r2SCAN meta-GGA run on VAsTe [#71] finished: volume = 19.9 Å³ per atom
r2SCAN+rVV10 run on ordered LaTe0.25Se0.25S0.5 [#10] finished: plasma frequency = 2.66 eV, rms Fermi velocity = 4.52 ×10⁵ m/s, resistivity times mean free path = 33.5 ×10⁻¹⁶ Ω m², lowest plasma frequency = 1.66 eV, highest plasma frequency = 3.10 eV, resistivity times mean free path along best axis = 25.6 ×10⁻¹⁶ Ω m²
GGA-PBEsol run on Mg2In7 [P-31m], (10-11) surface, 8.4 Å film finished: surface energy = 0.46 J/m²
r2SCAN meta-GGA run on BaZnAsF [#129] finished: electron mass (in the ab plane) = 0.16 m_e, electron mass (along c) = 2.9 m_e
HSE06 hybrid DFT run on beta-krypton difluoride [#136] finished: calculated band gap = 4.90 eV
r2SCAN meta-GGA run on ZnNi2O3(O2) [#12], (100) face, Zn-terminated, with O beneath finished: outer atoms move out from slab middle (Zn) = -0.33 Å
r2SCAN+rVV10 run on amorphous Al0.58Si0.35Ba0.07O1.64 (remark: a learned potential made the glass; this method failed its lab check; its conductivities tend to be low) finished: Allen-Feldman thermal conductivity (600 K) = 1.17 W/(m K)
r2SCAN meta-GGA run on RhAsS [Pca21] (remark: signs depend on the cell's orientation) finished: piezoelectric strain coefficient (d15) = -1.9 pC/N, piezoelectric strain coefficient (d24) = -0.4 pC/N, piezoelectric strain coefficient (d31) = -0.7 pC/N, piezoelectric strain coefficient (d32) = 0.3 pC/N, piezoelectric strain coefficient (d33) = 0.5 pC/N